[GGA-PBEsol] RhNi4 (I4/m), (101) surface, 9.0 Å film: magnetic moment = 0.7 μB/atom
[r²SCAN] HfTi2Ru (Immm): unscreened plasma energy of free electrons = 3.85 eV, least unscreened plasma energy over polarisations = 3.42 eV, lowest plasmon = 9.60 eV, sunlight absorbed by an opaque piece = 42 %, daylight through a 10 nm film = 17 %, width of hyperbolic range = 0.00 eV
[r²SCAN] Ta2Si (ditantalum silicide) (I4/mcm, #140), ε_biax = -3% in the (001) plane: lowest optical phonon at the zone centre (negative if imaginary) = 79.76 cm⁻¹
[r²SCAN] Ba8Y4CuW3O24 (I4/mmm): computed band gap with spin-orbit coupling = 0.63 eV
[r²SCAN] Ba8Ag2Ga (Cm, #8): computed band gap = 0.0 eV
[HSE] AgCuTa2O6 (C2/m): computed least direct gap = 3.56 eV, computed band gap with spin-orbit coupling = 3.44 eV, density = 7.29 g/cm³, energy above competing phases = 45 meV/atom
[HSE] K3NaN4Cl2 (Cm, #8): density of states within about 0.2 eV of the Fermi level = 0.300 states/eV per atom
[r²SCAN+rVV10] NaGaGeTe3 (Cmcm): mean Bader basin volume (Na) = 11.0 Å³, mean Bader basin volume (Ga) = 16.9 Å³, mean Bader basin volume (Ge) = 19.5 Å³, mean Bader basin volume (Te) = 41.8 Å³